First-principles data

We ran r²SCAN, quasi-harmonic to first order, at constant pressure, with the electrons' part, if any on K2NiF4-type ZrBa2O4 and found that its heat capacity at constant pressure at 300 K by r2SCAN is 152.6 J/(mol K).
When V2Nb3Ta2B4C4 [Immm] is calculated with r²SCAN, quasi-harmonic to first order, at constant pressure, with the electrons' part, if any, the heat capacity at constant pressure at 300 K by r2SCAN is 266 J/(mol K).
We ran r²SCAN, quasi-harmonic to first order, at constant pressure, with the electrons' part, if any on LiTb4Ga6Al6 [Im-3m] and found that its heat capacity at constant pressure at 300 K by r2SCAN is 408 J/(mol K).
When ordered Cd0.2Zn0.8Se [I-4] is calculated with r²SCAN+rVV10, quasi-harmonic to first order, at constant pressure, with the electrons' part, if any, the heat capacity at constant pressure at 300 K by r2SCAN is 47.6 J/(mol K).
We ran r²SCAN, quasi-harmonic to first order, at constant pressure, with the electrons' part, if any on BaEuF4 [P21/m] and found that its heat capacity at constant pressure at 300 K by r2SCAN is 144.6 J/(mol K).
We ran r²SCAN, quasi-harmonic to first order, at constant pressure, with the electrons' part, if any on Cu3Ti-type SnCu3 and found that its heat capacity at constant pressure at 300 K by r2SCAN is 101.2 J/(mol K). Experiment gives it a heat capacity of 101 J/(mol K) (orthorhombic Cu3Ti type).
We ran r²SCAN, quasi-harmonic to first order, at constant pressure, with the electrons' part, if any on Sc2BiTe [P63/mmc] and found that its heat capacity at constant pressure at 300 K by r2SCAN is 99.6 J/(mol K).
When IrLaO3 [Pnma] is calculated with r²SCAN, quasi-harmonic to first order, at constant pressure, with the electrons' part, if any, the heat capacity at constant pressure at 300 K by r2SCAN is 102.0 J/(mol K).
When vanadium diphosphide (VP2) [C2/m] is calculated with r²SCAN, quasi-harmonic to first order, at constant pressure, with the electrons' part, if any, the heat capacity at constant pressure at 300 K by r2SCAN is 63.3 J/(mol K).
When β-SrSi2 [I41/amd] is calculated with r²SCAN, quasi-harmonic to first order, at constant pressure, with the electrons' part, if any, the heat capacity at constant pressure at 300 K by r2SCAN is 70.8 J/(mol K).
We ran r²SCAN, quasi-harmonic to first order, at constant pressure, with the electrons' part, if any on NiHf2 [I4/mcm] and found that its heat capacity at constant pressure at 300 K by r2SCAN is 75.6 J/(mol K).
We ran r²SCAN, quasi-harmonic to first order, at constant pressure, with the electrons' part, if any on Ga6Ca5O14 [Cmc2_1] and found that its heat capacity at constant pressure at 300 K by r2SCAN is 485 J/(mol K).